Q: What does r2SCAN meta-GGA give for a neutral S-site vacancy in ordered Cd0.5Zn0.5S [Pmc21, #26] (Wyckoff position 2b (0.5, 0.35, 0.85), in the S-rich limit)?
A: The formation energy is 3.0 eV.

Q: What does r2SCAN shifted to the HSE06 gap give for SrAuO2 [C2/m, #12]?
A: The refractive index at 589 nm (at 19° from c) is 2.18, the refractive index at 589 nm (at 19° from a) is 2.65 and the refractive index at 589 nm (along b) is 2.76.

Q: What does r2SCAN meta-GGA give for Pd5In [P-62m, #189]?
A: The field gradient Vzz (In) is 1.74 ×10²¹ V/m², the field gradient's asymmetry (In) is 0.00, the quadrupole coupling size (In) is 32.4 MHz and the highest NQR line (In) is 5.41 MHz.

Q: What does r2SCAN meta-GGA give for Zn4Si10O23F2(100) surface [P21212, #18]?
A: The surface ionization energy is 6.7 eV.